First-principles data

According to PBEsol+DMFT, the (110) surface of SrZrPd2 in P4/mmm (4.8 Å film) has a γ of 6.568 mJ/(mol K²).